Calculated properties

Sr3AgAl4 in Pmmn
functional: r²SCAN
Re εr at 633 nm wavelength: -1.8
absorptive part ε2 of the complex permittivity for 633 nm light: 20

monoclinic Mo₂As₃ in C2/m
functional: r²SCAN
cell volume per atom: 17.4 Å³/atom

SnS1.487O0.513 in P-3m1, random alloy
functional: HSE
calculated electronic band gap Eg with SOC included: 2.69 eV

amorphous Co82Nb18
functional: r²SCAN
remark: a learned potential made the glass
specific heat capacity in the harmonic approximation at 500 K: 0.373 J g⁻¹ K⁻¹
specific heat capacity in the harmonic approximation at 600 K: 0.376 J g⁻¹ K⁻¹

tetragonal Bi₃TiNbO₉ (bismuth titanium niobate) in I4mm
functional: r²SCAN
EFG tensor eigenvalue Vzz for Ti: -2.00 ×10²¹ V/m²
electric field gradient asymmetry η at the titanium nucleus: 0.00
Ti NQCC (absolute value): 11.9 MHz
highest ν_NQR(Ti): 2.55 MHz
EFG tensor eigenvalue Vzz for Nb: 5.17 ×10²¹ V/m²
electric field gradient asymmetry η at the niobium nucleus: 0.00

monoclinic Tl₃Sc₂InTe₆ in C2/m
functional: r2SCAN+rVV10
electronic density of states at the Fermi level N(EF): 0.16 per eV per atom

monoclinic AgIn₂AsTe₂ in Cc
functional: r2SCAN+rVV10
shear elastic modulus: 17 GPa
modulus of elasticity: 46 GPa

Pt (111) deposited on TaN (11−20) (ε-TaN type)
functional: r2SCAN+rVV10
remark: this method failed its lab check
separation work: 2.43 J m⁻²
adhesion work (no more than twice the surface energy of the metal): 2.43 J m⁻²
contact angle: 81 degrees